{"formula": "CaNbNO2", "sg": "P4mm", "xc": "PET-OMAD-S (machine-learned potential)", "lowest q = 0 optical phonon frequency ν_opt (minus sign if imaginary) [cm⁻¹]": 133.0}
{"formula": "TeSe3O8", "sg": "Ama2", "case": "-3% [010] uniaxial strain", "xc": "rVV10", "lowest q = 0 optical phonon frequency ν_opt (minus sign if imaginary) [cm⁻¹]": -31.36}
{"formula": "AuAlSe2", "sg": "I-42d", "xc": "r²SCAN+D3(BJ)-ATM", "lowest q = 0 optical phonon frequency ν_opt (minus sign if imaginary) [cm⁻¹]": -27.36}
{"formula": "TaVTi4Ga2", "sg": "I4/mmm", "case": "+2% biaxial strain in the (001) plane, other dimensions held", "xc": "GGA-PBEsol", "lowest q = 0 optical phonon frequency ν_opt (minus sign if imaginary) [cm⁻¹]": 70.28}
{"formula": "Cd3Mg2STe4", "sg": "Imm2", "xc": "PET-OMAD-S (machine-learned potential)", "lowest q = 0 optical phonon frequency ν_opt (minus sign if imaginary) [cm⁻¹]": 29.21, "average κ_L at 300 K [W/(m·K)]": 3.781, "average lattice thermal conductivity of the isotopically pure crystal at 300 K [W/(m·K)]": 3.839}
{"formula": "TiCu2Al5", "sg": "I4/mmm", "xc": "HSE", "lowest q = 0 optical phonon frequency ν_opt (minus sign if imaginary) [cm⁻¹]": 129.4}
{"formula": "chalcopyrite CuAlTe2", "case": "-0.8% biaxial strain parallel to (001)", "xc": "r²SCAN", "lowest q = 0 optical phonon frequency ν_opt (minus sign if imaginary) [cm⁻¹]": 60.99}
{"formula": "WRuCo2", "sg": "I-4m2", "xc": "HSE", "remark": "doubtful", "lowest q = 0 optical phonon frequency ν_opt (minus sign if imaginary) [cm⁻¹]": 112.9}
{"formula": "Sc2InN3", "sg": "Immm", "xc": "PET-OMat-S (machine-learned potential)", "lowest q = 0 optical phonon frequency ν_opt (minus sign if imaginary) [cm⁻¹]": 137.4, "average κ_L at 300 K [W/(m·K)]": 11.38, "average lattice thermal conductivity of the isotopically pure crystal at 300 K [W/(m·K)]": 11.39}
{"formula": "CdZn3Se2Te2", "sg": "R3m", "xc": "r²SCAN", "lowest q = 0 optical phonon frequency ν_opt (minus sign if imaginary) [cm⁻¹]": 28.51}
{"formula": "RuCo2Ga", "sg": "Fm-3m", "xc": "LDA", "lowest q = 0 optical phonon frequency ν_opt (minus sign if imaginary) [cm⁻¹]": 182.0}
{"formula": "Ba2VO4", "sg": "I4/mmm", "xc": "HSE", "lowest q = 0 optical phonon frequency ν_opt (minus sign if imaginary) [cm⁻¹]": -103.5}